First-principles data

According to r2SCAN, the BeCu₂GeS₄(110) surface in I-42m has a surface energy of 0.65 J/m2.

According to r2SCAN, the Nb₁₂Sn₇O₄₄(1-10) surface in P-1 has a surface energy of 1.12 J/m2.

At the PBEsol level, the Sr₃MgZr₄As₈O₃₂(010) surface in Cm (remark: perhaps lowered by a distortion) shows a surface energy of 0.88 J/m2.

According to r²SCAN+D4, the HfCu₂I₆(110) surface in P1 has a surface energy of 0.17 J/m2.

According to r2SCAN, the Sc₃AsTe(10-1) surface in P2₁/m (terminated by Te over Sc) has a surface energy of 0.75 J/m2.

At the r2SCAN level, the FeMn₃Si₄(11-23) surface in R3 shows a surface energy of 1.90 J/m2.

At the r²SCAN+rVV10 level, the (110) surface of EuHfF7 in P21/m (remark: may be polar) shows a surface energy of 0.59 J/m2.

At the r²SCAN+SOC level, the PdLaGeP(100) surface in P4/nmm (t_film = 10.4 Å) (remark: doubtful: it includes the strain energy of another functional's geometry) shows a surface energy of 1.23 J/m2.

At the SevenNet-l3i5 (machine-learned potential) level, the Hf₄C₂AsS(11-20) surface in P-6m2 (t_film = 8.4 Å) shows a surface energy of 1.71 J/m2.

At the PBEsol level, the InCo₂Ta(110) surface in Fm-3m (t_film = 6.4 Å) shows a surface energy of 2.04 J/m2.

According to r²SCAN+rVV10, the ordered Ge₀.₇₅Si₀.₂₅S₂(110) surface in P-4 has a surface energy of 0.64 J/m2.

At the LDA level, the ordered PbS₀.₄Se₀.₂Te₀.₄(010) surface in C2/m (t_film = 8.7 Å) (remark: doubtful: it includes the strain energy of another functional's geometry) shows a surface energy of 0.50 J/m2.

At the r2SCAN level, the InPtTi₆(100) surface in Fm-3m shows a surface energy of 1.82 J/m2.

According to r2SCAN, the Ga₉Pd₂Lu₃(130) surface in Immm has a surface energy of 1.12 J/m2.

According to r²SCAN+U, the Mn₃Co₂O₈(100) surface in Pmn2₁ (terminated by Mn (out of MnO) over O (out of MnO) and O) has a surface energy of 1.87 J/m2.

According to r²SCAN+rVV10, the Bi₃Sr₆O₂(101) surface in I4/mmm (terminated by Sr over O) has a surface energy of 0.66 J/m2.

At the r2SCAN level, the Fe₃MnSi₄(10-11) surface in R3 shows a surface energy of 1.95 J/m2.

According to r2SCAN, the GaHf₂(101) surface in I4/mcm (terminated by Hf over Ga) has a surface energy of 1.99 J/m2.

At the r2SCAN level, the (110) surface of Ni4GeP in Pnma (no spin) shows a surface energy of 1.41 J/m2.

According to r2SCAN, the Nb₂Ti₂Ba₃KO₁₂(110) surface in P-4m2 has a surface energy of 1.09 J/m2.

According to r2SCAN, the UHgPb₂O₈(110) surface in Pmmm has a surface energy of 0.71 J/m2.

At the r2SCAN level, the GaNiHf₄(210) surface in P4/mcc shows a surface energy of 2.09 J/m2.

According to HSE06, the Zn₂Cu₇(10-10) surface in P-62m (t_film = 12.0 Å) (remark: doubtful: it includes the strain energy of another functional's geometry) has a surface energy of 1.23 J/m2.

At the r2SCAN level, the fcc Ca(110) surface in Fm-3m (terminated by half a plane of Ca over Ca) shows a surface energy of 0.60 J/m2.